{"compound": "glassy 57.1SiO₂–19La₂O₃–23.8MgO (mol%)", "method": "a learned potential", "density [g/cm3]": 4.000, "atomic number density [atoms/nm³]": 71.450, "mean coordination of the cations": 5.242}
{"compound": "MnPdCr₄S₈", "space_group": "F4̄3m", "method": "DFT (r2SCAN)", "density [g/cm3]": 4.10, "energy relative to the most stable decomposition products [meV per atom]": 48, "cohesive energy [eV atom⁻¹]": 4.15, "density of states at the Fermi level [per eV per atom]": 0.34}
{"compound": "CoPd₂Pt", "space_group": "P4mm", "method": "DFT (r2SCAN)", "density [g/cm3]": 13.7}
{"compound": "Hf4Mn3Ir", "space_group": "Pmmm", "method": "DFT (r2SCAN)", "density [g/cm3]": 12.7}
{"compound": "ordered Sc₂Se₁.₅S₀.₅Te", "space_group": "Cm", "method": "r²SCAN+rVV10", "density [g/cm3]": 4.650, "average nearest-neighbor distance [angstrom]": 2.714, "cell parameter a [angstrom]": 19.32, "b-axis lattice constant [angstrom]": 3.889, "lattice parameter c [angstrom]": 6.739, "lattice angle β of the conventional cell [°]": 96.66}
{"compound": "glassy Si₀.₅Ta₀.₄₄Ti₀.₀₆O₁.₉₀₃N₀.₂₁₁", "method": "a learned potential", "density [g/cm3]": 4.481, "atomic number density [atoms/nm³]": 64.668, "mean coordination of the cations": 4.548}
{"compound": "FeNb15O11", "space_group": "P4/mmm", "method": "DFT (r2SCAN)", "density [g/cm3]": 7.42, "cohesive energy [eV atom⁻¹]": 6.64, "density of states at the Fermi level [per eV per atom]": 0.442}
{"compound": "Li₄MnGeO₆", "space_group": "C2", "method": "r²SCAN+U", "density [g/cm3]": 4.18, "energy relative to the most stable decomposition products [meV per atom]": 1}